With MACE-MPA-0 (machine-learned potential), we obtain for Mg2HgTeSSe [No. 6] a unit cell volume of 354.3 Å³, a number of formula units Z of 2 and a volume per atom of 29.53 Å³.

Calculations on Ta5Ge3 [No. 140] with optB86b-vdW yield a unit cell volume of 528.0 Å³, a number of atoms in the cell of 32 and a volume per atom of 16.50 Å³.